Simulation summary

Q: What does DFT-r2SCAN give for TlHg3 (space group #221)?
A: The mean Bader charge (Hg) is -0.11 e and the mean Bader charge (Tl) is 0.34 e.

Q: What does DFT-r2SCAN give for FeOSe (space group #14)?
A: The energy above hull is 460 meV/atom, the cohesive energy is 3.93 eV/atom and the density is 5.87 g/cm³.

Q: What does PBE0 give for NaTe (space group #194)?
A: The calculated band gap is 1.57 eV.

Task: estimate the DFT-r2SCAN result for Co6BaS8 (space group #148).
Answer: states at the Fermi level 0.50 per eV per atom

Task: estimate the r2SCAN+rVV10 result for SrLa2AlN (space group P4/mmm).
Answer: electrons per atom (filled shells, La 5d) 1.9, band centre from the Fermi level (filled shells, La 5d) -1.62 eV, electrons per atom (filled shells, La 4f) 0.2, band centre from the Fermi level (filled shells, La 4f) -1.69 eV, electrons per atom (filled shells, Al 3p) 2.6 and band centre from the Fermi level (filled shells, Al 3p) -0.74 eV

Task: estimate the SevenNet-0+D3(BJ) (machine-learned potential) result for AgCaSeCl (space group #166).
Answer: elastic constant C44 23.12 GPa and Poisson's ratio (Hill average) 0.330

Q: What does the bands' velocities (r2SCAN, with PBEsol's spin-orbit correction) give for Sn3Rh4As (space group #6)?
A: The plasma energy in r2SCAN is 4.17 eV.

Task: estimate the r2SCAN + spin-orbit coupling result for electrons in TmCuPb (space group P63mc) (remark: The undoped crystal's own electrons and holes change the coefficient by 10 μV/K or more up to 10²¹ per cm³ at 300 K, up to 10²¹ at 600 K and up to 10²¹ at 900 K, and the second set's often at heavier doping and lower temperature too. Those values hang on the overlap, and on giving electrons and holes the same relaxation time. r2SCAN can close a real gap. In the DFT code and without spin-orbit coupling, HSE06 gives these bands no gap).
Answer: Seebeck coefficient at 900 K (doping 1e+18 per cm³) -33 μV/K, Seebeck coefficient at 900 K (doping 1e+19 per cm³) -34 μV/K, Seebeck coefficient at 900 K (doping 1e+20 per cm³) -35 μV/K and Seebeck coefficient at 900 K (doping 1e+21 per cm³) -38 μV/K

Task: estimate the r2SCAN+rVV10 result for TiBaN2 (space group #14).
Answer: volume 17.7 Å³/atom

Task: estimate the PBEsol+SOC result for full-Heusler GaFe2Cr (remark: doubtful: the run may have ended in a false, metastable or unconverged electronic or spin state).
Answer: net magnetic moment 0.10 μB/atom
When it is measured, the saturation moment per atom is 0.65 μB (L2_1).

Task: estimate the r2SCAN+U result for EuNiF5 (space group C2/c).
Answer: energy above hull 68 meV/atom and density 4.91 g/cm³

Task: estimate the DFT-r2SCAN result for OsNaO2F2 (space group #14).
Answer: distance to the next valence band of its spin 0.18 eV

Q: What does r2SCAN with HSE06 band edges give for the B vacancy in Li4CaB2O6 (space group #58) (growth conditions giving the lowest defect formation energy)?
A: The formation energy with Fermi level in mid gap is 2.70 eV.

Q: What does DFT-r2SCAN give for Ti2N (space group R-3m)?
A: The unscreened plasma energy of free electrons is 3.34 eV, the least unscreened plasma energy over polarisations is 2.13 eV, the lowest plasmon is 14.37 eV, the sunlight absorbed by an opaque piece is 45 %, the daylight through a 10 nm film is 26 % and the width of hyperbolic range is 0.00 eV.

Task: estimate the DFT-r2SCAN result for a (411)-oriented surface of Zr3P (space group #86).
Answer: surface energy 1.85 J/m2

Q: What does DFT-r2SCAN give for Co3Si (space group Pnma)?
A: The magnetisation is 0.12 T and the spin polarisation at Fermi level is -30 %.

Q: What does DFT-r2SCAN give for Zn2AgCa3 (space group #123)?
A: The states at the Fermi level per eV per atom of its element (Ca 3d) is 0.69, the states at the Fermi level per eV per atom of its element (Ag 4d) is 0.029 and the states at the Fermi level per eV per atom of its element (Zn 3d) is 0.006.

Task: estimate the DFT-r2SCAN result for a (10-1)-oriented surface of TiHf5N6 (space group #12) (terminated by TiHf5N6 over TiHf5N6).
Answer: outer atoms move out from slab middle (N) 0.07 Å, outer atoms move out from slab middle (Hf) -0.10 Å and outer atoms move out from slab middle (Ti) -0.20 Å

Q: What does Boltzmann equation in the hybrid HSE06 give for Cu2SrO2 (space group #141) (temperature: 300)?
A: The mean lattice thermal conductivity at 300 K by the Boltzmann equation in HSE06 is 2.44 W/(m K), the lattice thermal conductivity in its worst direction at 300 K by the Boltzmann equation in HSE06 is 2.38 W/(m K), the ratio of the best direction's lattice thermal conductivity to the worst's at 300 K by the Boltzmann equation in HSE06 is 1.08, the mean width of the phonons, as a share of their frequency, at 300 K by the Boltzmann equation in HSE06 is 6.85 % and the share of the lattice thermal conductivity that is tunnelling between modes at 300 K by the Boltzmann equation in HSE06 is 14.34 %.

Q: What does DFT-r2SCAN give for lanthanum dissolved at low concentration in Ti5Ge3 (space group #193) (remark: it replaces Ti; with a chemical potential of -0.82 eV for the replaced atom)?
A: The heat of solution from its element is 1.08 eV.

Task: estimate the DFT-r2SCAN result for Pd9Sc2Ba (space group #166).
Answer: field gradient Vzz (Ba) 4.61 ×10²¹ V/m², field gradient's asymmetry (Ba) 0.00, quadrupole coupling size (Ba) 26.3 MHz, highest NQR line (Ba) 13.2 MHz, field gradient Vzz (Sc) 0.50 ×10²¹ V/m² and field gradient's asymmetry (Sc) 0.00

Q: What does DFT-r2SCAN give for CuCaAs2 (space group #62)?
A: The interband ε2 (0.5 eV) is 38, the interband ε2 (0.75 eV) is 26, the interband ε2 (1 eV) is 16, the interband ε2 (1.25 eV) is 10, the interband ε2 (1.5 eV) is 8.5 and the interband ε2 (2 eV) is 6.1.

Task: estimate the DFT-r2SCAN result for Ag9Zr (space group #12).
Answer: field gradient Vzz (Zr) -4.70 ×10²¹ V/m², field gradient's asymmetry (Zr) 0.83, quadrupole coupling size (Zr) 20.0 MHz and highest NQR line (Zr) 5.44 MHz

Task: estimate the DFT-r2SCAN result for Sc4BS3 (space group #65).
Answer: states at the Fermi level per eV per atom of its element (Sc 3d) 0.37, states at the Fermi level per eV per atom of its element (B 2p) 0.13 and states at the Fermi level per eV per atom of its element (S 3p) 0.043